Computed values

Meep, on r²SCAN gives InSn3Sb (No. 44) a wire grid polarizer contrast ratio at 365 nm of 46.1 dB and a wire-grid polarizer transmittance at 365 nm of 61 %.

Meep, on r²SCAN gives CaAl2Si2 (No. 164) a wire grid polarizer contrast ratio at 365 nm of 44.4 dB and a wire-grid polarizer transmittance at 365 nm of 62 %.

Meep, on r²SCAN gives AlTa7N8 (Fm-3m) a wire grid polarizer contrast ratio at 365 nm of 16.7 dB and a wire-grid polarizer transmittance at 365 nm of 63 %.

Meep, on r²SCAN+U gives NiPt3O4 (Cmmm) a wire grid polarizer contrast ratio at 365 nm of 17.6 dB and a wire-grid polarizer transmittance at 365 nm of 71 %.